Mg2TiZn3 (space group P4/mmm, tetragonal) by r²SCAN → quadrupole coupling size (Ti) 22.2 MHz, highest NQR line (Ti) 4.76 MHz
PdCoO2(01-15) on CaTe(100) by r²SCAN+rVV10 → shortest distance across 2.28 Å, interface dipole 0.04 eV
Ba2AsSe3Br (space group Pnma, orthorhombic), V_Se, site 8d at 0.21 0.0 0.42 by r²SCAN+rVV10 with HSE06 band edges (remark: further charges may be stable) → emission width at 300 K (electron capture at charge +1) 0.39 eV
SrAu2Zn2In (space group P-3m1) by r²SCAN → quadrupole coupling size (Zn) 19.4 MHz, highest NQR line (Zn) 5.81 MHz, field gradient Vzz (In) 3.59 ×10²¹ V/m², field gradient's asymmetry (In) 0.00, quadrupole coupling size (In) 67.1 MHz, highest NQR line (In) 11.2 MHz
BaAuSi2P3 (space group P21/m, monoclinic) by r²SCAN → lowest optical phonon at the zone centre (negative if imaginary) 37.36 cm⁻¹, mean electronic relative permittivity 9.505, long-wavelength refractive index (mean over directions) 3.083
RbNa2InBr4 (space group P2/m, monoclinic) by r²SCAN+SOC → valence spin splitting 0.00 meV, valence spin splitting coefficient α 0.00 eV Å, conduction spin splitting 0.00 meV, conduction spin splitting coefficient α 0.00 eV Å
IrRhPt10 (space group C2/m, monoclinic), +4.5% biaxial strain in the (001) plane by HSE12 → volume 15.1 Å³/atom
Ti2MoB6 (space group P6/mmm) by r²SCAN → energy of formation -0.87 eV/atom
Cd4Te3Se (space group I-42m, tetragonal), elements: metals by r²SCAN → energy of the cheapest swap of two unlike atoms 3.79 eV
Cs2Rb3KI6 (space group C2/m, monoclinic) by r²SCAN+rVV10 → mean on site force constant (Cs) 29 N/m, mean on site force constant (Rb) 25 N/m, mean on site force constant (K) 18 N/m, mean on site force constant (I) 25 N/m
Mg2FeRhAs2 (space group Ibam, orthorhombic) by r²SCAN → net moment 0.00 μB/atom
Sc3Rh2Cu (space group P4/mmm) by r²SCAN → width of hyperbolic range 0.00 eV, mean interband ε2 from 800 to 2500 nm 30
Ti2VSi2 (space group P4/mbm, tetragonal) by r²SCAN → plasma frequency 2.48 eV, rms Fermi velocity 2.96 ×10⁵ m/s, resistivity times mean free path 24.9 ×10⁻¹⁶ Ω m², lowest plasma frequency 2.46 eV, highest plasma frequency 2.52 eV, resistivity times mean free path along best axis 23.6 ×10⁻¹⁶ Ω m²
BaPbLu4O8 (space group Amm2), -3% biaxial strain in the (001) plane by r²SCAN (remark: without LO-TO splitting) → top optical phonon 619 cm-1
Sn2Ge2SSe3 (space group R3m, rhombohedral), +0.75% uniaxial strain along [11-20] by r²SCAN (remark: without LO-TO splitting) → top optical phonon 239 cm-1
CaFeO2 (space group P-421m) by r²SCAN+U → electron mass (in the ab plane) 0.73 m_e, electron mass (along c) 0.37 m_e